{"compound": "Mg7Al13", "space_group": "P-3m1", "method": "DFT-r2SCAN", "distance to the convex hull [meV/atom]": 35, "cohesive energy Ec [eV/atom]": 2.91, "DOS at EF [per eV per atom]": 0.31, "bare Sommerfeld coefficient [mJ/(mol K²)]": 14.8, "ρ_calc [g/cm³]": 2.29}